Calculated properties

[PET-MAD-S 1.6 (machine-learned potential)] Rh2Mn2Ba2As3P [C2, #5]: volume of the unit cell = 412.3 Å³, number of formula units Z = 2
[r²SCAN] proustite (silver thioarsenite): volume of the unit cell (hexagonal axes) = 910.0 Å³, number of atoms in the cell = 42